First-principles data

* CuAuAgIn (space group P42/mmc), on the lattice of PdAuAgIn: HSE06 hybrid DFT calculated E<sub>g</sub> 0.00 eV
* ordered Mg<sub>0.5</sub>Zn<sub>0.5</sub>O (space group R-3m), +3.6% [0001]/[11-20] shear strain: mBEEF calculated E<sub>g</sub> 3.34 eV; vs experiment: Mg0.5Zn0.5O (alloy): band gap 4.5 eV (film)